Calculated properties

InGa2BP4 (space group R3m) by DFT (r2SCAN) → lowest optical phonon at the zone centre (negative if imaginary) 54.70 cm⁻¹
RuCu4Al5 (space group P4/mmm) by DFT-PBEsol → lowest optical phonon at the zone centre (negative if imaginary) 81.25 cm⁻¹
NaLiBe2Sb2 (space group P-3m1) by DFT-PBEsol → lowest optical phonon at the zone centre (negative if imaginary) 50.45 cm⁻¹, mean electronic relative permittivity 10.76, long-wavelength refractive index (mean over directions) 3.281
Ti5S2Se6Te2 (space group P3m1), +2% biaxial strain in the (0001) plane by r2SCAN+rVV10 → lowest optical phonon at the zone centre (negative if imaginary) 15.81 cm⁻¹
PbMg3Se2Te2 (space group Amm2) by DFT-PBEsol → lowest optical phonon at the zone centre (negative if imaginary) 19.15 cm⁻¹, mean electronic relative permittivity 7.218, long-wavelength refractive index (mean over directions) 2.687
Sc2ZnAl3 (space group Pmm2) by MACE-MPA-0 (machine-learned potential) → lowest optical phonon at the zone centre (negative if imaginary) 94.30 cm⁻¹
AlPd3 (space group Pm-3m) by PET-OMat-S (machine-learned potential) → lowest optical phonon at the zone centre (negative if imaginary) 113.2 cm⁻¹
Tl3TaSe4 (space group I-43m) by DFT (r2SCAN) → lowest optical phonon at the zone centre (negative if imaginary) 27.81 cm⁻¹